First-principles data

compound  space group  system  theory  remark  result
monoclinic AuGeP  C2  hole-type charge carriers  HSE06 + SOC  -  thermopower at 600 K for a doping level of 1e+18 cm⁻³ 562 μV K⁻¹; thermopower at 600 K for a doping level of 1e+19 cm⁻³ 382 μV K⁻¹; thermopower at 600 K for a doping level of 1e+20 cm⁻³ 207 μV K⁻¹; thermopower at 600 K for a doping level of 1e+21 cm⁻³ 84 μV K⁻¹
rhombohedral F6PbZn  R-3  hole-type charge carriers  r2SCAN + SOC  -  thermopower at 600 K for a doping level of 1e+18 cm⁻³ 825 μV K⁻¹; thermopower at 600 K for a doping level of 1e+19 cm⁻³ 626 μV K⁻¹; thermopower at 600 K for a doping level of 1e+20 cm⁻³ 428 μV K⁻¹; thermopower at 600 K for a doping level of 1e+21 cm⁻³ 228 μV K⁻¹
rhombohedral CdF6Pt  R-3  hole-type charge carriers  r2SCAN + SOC  The holes are so heavy that they may hop rather than move in bands, which the calculation assumes  thermopower at 600 K for a doping level of 1e+18 cm⁻³ 843 μV K⁻¹; thermopower at 600 K for a doping level of 1e+19 cm⁻³ 644 μV K⁻¹; thermopower at 600 K for a doping level of 1e+20 cm⁻³ 446 μV K⁻¹; thermopower at 600 K for a doping level of 1e+21 cm⁻³ 244 μV K⁻¹
tetragonal ordered InSb0.5P0.5  I-42d  hole-type charge carriers  r2SCAN + SOC  The undoped crystal's own electrons and holes change the coefficient by 10 μV/K or more up to 10¹⁸ per cm³ at 600 K and up to 10¹⁹ at 900 K, and the second set's often at heavier doping and lower temperature too. Those values, of which some even have their sign reversed, hang on the gap, and on giving electrons and holes the same relaxation time. r2SCAN usually makes a gap too narrow. HSE06 gives these bands a gap of 0.69 eV  thermopower at 600 K for a doping level of 1e+18 cm⁻³ 459 μV K⁻¹; thermopower at 600 K for a doping level of 1e+19 cm⁻³ 342 μV K⁻¹; thermopower at 600 K for a doping level of 1e+20 cm⁻³ 176 μV K⁻¹; thermopower at 600 K for a doping level of 1e+21 cm⁻³ 73 μV K⁻¹
orthorhombic La4O4Se3  Amm2  n-type carriers  HSE06 + SOC  -  thermopower at 600 K for a doping level of 1e+18 cm⁻³ -581 μV K⁻¹; thermopower at 600 K for a doping level of 1e+19 cm⁻³ -385 μV K⁻¹; thermopower at 600 K for a doping level of 1e+20 cm⁻³ -206 μV K⁻¹; thermopower at 600 K for a doping level of 1e+21 cm⁻³ -71 μV K⁻¹
monoclinic calcium nitride  C2/m  hole-type charge carriers  HSE06 + SOC  -  thermopower at 600 K for a doping level of 1e+18 cm⁻³ 685 μV K⁻¹; thermopower at 600 K for a doping level of 1e+19 cm⁻³ 487 μV K⁻¹; thermopower at 600 K for a doping level of 1e+20 cm⁻³ 291 μV K⁻¹; thermopower at 600 K for a doping level of 1e+21 cm⁻³ 115 μV K⁻¹
ZnTe  F-43m  holes  HSE06 + SOC  -  thermopower at 600 K for a doping level of 1e+18 cm⁻³ 545 μV K⁻¹; thermopower at 600 K for a doping level of 1e+19 cm⁻³ 348 μV K⁻¹; thermopower at 600 K for a doping level of 1e+20 cm⁻³ 167 μV K⁻¹; thermopower at 600 K for a doping level of 1e+21 cm⁻³ 56 μV K⁻¹
trigonal As2CuYZn  P3m1  hole-type charge carriers  HSE06 + SOC  -  thermopower at 600 K for a doping level of 1e+18 cm⁻³ 242 μV K⁻¹; thermopower at 600 K for a doping level of 1e+19 cm⁻³ 264 μV K⁻¹; thermopower at 600 K for a doping level of 1e+20 cm⁻³ 128 μV K⁻¹
CuAu-ordered copper aluminum diselenide  -  hole-type charge carriers  r2SCAN + SOC  -  thermopower at 600 K for a doping level of 1e+18 cm⁻³ 640 μV K⁻¹; thermopower at 600 K for a doping level of 1e+19 cm⁻³ 444 μV K⁻¹; thermopower at 600 K for a doping level of 1e+20 cm⁻³ 258 μV K⁻¹; thermopower at 600 K for a doping level of 1e+21 cm⁻³ 112 μV K⁻¹
monoclinic aluminum niobate  -  hole-type charge carriers  r2SCAN + SOC  The holes are so heavy that they may hop rather than move in bands, which the calculation assumes  thermopower at 600 K for a doping level of 1e+18 cm⁻³ 853 μV K⁻¹; thermopower at 600 K for a doping level of 1e+19 cm⁻³ 654 μV K⁻¹; thermopower at 600 K for a doping level of 1e+20 cm⁻³ 456 μV K⁻¹; thermopower at 600 K for a doping level of 1e+21 cm⁻³ 260 μV K⁻¹
pyrochlore lanthanum hafnate  -  n-type carriers  r2SCAN + SOC  -  thermopower at 600 K for a doping level of 1e+18 cm⁻³ -825 μV K⁻¹; thermopower at 600 K for a doping level of 1e+19 cm⁻³ -627 μV K⁻¹; thermopower at 600 K for a doping level of 1e+20 cm⁻³ -428 μV K⁻¹; thermopower at 600 K for a doping level of 1e+21 cm⁻³ -225 μV K⁻¹
orthorhombic Cu3S2Se2V  Cmm2  hole-type charge carriers  HSE06 + SOC  -  thermopower at 600 K for a doping level of 1e+18 cm⁻³ 623 μV K⁻¹; thermopower at 600 K for a doping level of 1e+19 cm⁻³ 428 μV K⁻¹; thermopower at 600 K for a doping level of 1e+20 cm⁻³ 252 μV K⁻¹; thermopower at 600 K for a doping level of 1e+21 cm⁻³ 116 μV K⁻¹
trigonal Ge3O25P6Si2  P-31c  hole-type charge carriers  hybrid DFT (HSE06)  The holes are so heavy that they may hop rather than move in bands, which the calculation assumes  thermopower at 600 K for a doping level of 1e+18 cm⁻³ 782 μV K⁻¹; thermopower at 600 K for a doping level of 1e+19 cm⁻³ 584 μV K⁻¹; thermopower at 600 K for a doping level of 1e+20 cm⁻³ 385 μV K⁻¹; thermopower at 600 K for a doping level of 1e+21 cm⁻³ 186 μV K⁻¹
rhombohedral aluminum nitride  R3m  n-type carriers  HSE06 + SOC  -  thermopower at 600 K for a doping level of 1e+18 cm⁻³ -579 μV K⁻¹; thermopower at 600 K for a doping level of 1e+19 cm⁻³ -382 μV K⁻¹; thermopower at 600 K for a doping level of 1e+20 cm⁻³ -193 μV K⁻¹; thermopower at 600 K for a doping level of 1e+21 cm⁻³ -54 μV K⁻¹
Mg4B6O13  I-43m  holes  HSE06 + SOC  The holes are so heavy that they may hop rather than move in bands, which the calculation assumes  thermopower at 600 K for a doping level of 1e+18 cm⁻³ 863 μV K⁻¹; thermopower at 600 K for a doping level of 1e+19 cm⁻³ 664 μV K⁻¹; thermopower at 600 K for a doping level of 1e+20 cm⁻³ 466 μV K⁻¹; thermopower at 600 K for a doping level of 1e+21 cm⁻³ 266 μV K⁻¹
orthorhombic lead sesquioxide  Cmcm  hole-type charge carriers  HSE06 + SOC  -  thermopower at 600 K for a doping level of 1e+18 cm⁻³ 767 μV K⁻¹; thermopower at 600 K for a doping level of 1e+19 cm⁻³ 569 μV K⁻¹; thermopower at 600 K for a doping level of 1e+20 cm⁻³ 374 μV K⁻¹; thermopower at 600 K for a doping level of 1e+21 cm⁻³ 195 μV K⁻¹